Simulation summary

r2SCAN meta-GGA predicts that W3Os/ZrO2 (remark: a learned potential made the glass) has an electrode work function (WF) after interface cleavage of 4.446 eV and a work of separation with slabs frozen at the interface geometry of 3.226 J m⁻².
r2SCAN meta-GGA gives Rh3Ru/ZrO2 (remark: a learned potential made the glass) an electrode work function (WF) after interface cleavage of 4.768 eV and a work of separation with slabs frozen at the interface geometry of 1.845 J m⁻².
r2SCAN meta-GGA gives Co3Hf/Al2O3 (remark: a learned potential made the glass) an electrode work function (WF) after interface cleavage of 3.83 eV and a work of separation with slabs frozen at the interface geometry of 2.56 J m⁻².
r2SCAN meta-GGA gives LaRu/HfO2 (remark: a learned potential made the glass) an electrode work function (WF) after interface cleavage of 2.73 eV and a work of separation with slabs frozen at the interface geometry of 2.35 J m⁻².
r2SCAN meta-GGA predicts that Zn3Ti on amorphous Al2O3 (remark: a learned potential made the glass) has an electrode work function (WF) after interface cleavage of 3.97 eV and a work of separation with slabs frozen at the interface geometry of 1.16 J m⁻².
r2SCAN meta-GGA predicts that Fe3Hf on amorphous ZrO2 (remark: a learned potential made the glass) has an electrode work function (WF) after interface cleavage of 3.751 eV and a work of separation with slabs frozen at the interface geometry of 3.358 J m⁻².
r2SCAN meta-GGA predicts that crystalline NbVN2/Al2O3 (remark: a learned potential made the glass) has an electrode work function (WF) after interface cleavage of 3.040 eV and a work of separation with slabs frozen at the interface geometry of 1.422 J m⁻².
r2SCAN meta-GGA gives largely disordered Tl on amorphous HfSiO4 with 2 O/nm² between them (remark: a learned potential made the glass) an electrode work function (WF) after interface cleavage of 3.717 eV and a work of separation with slabs frozen at the interface geometry of 1.461 J m⁻².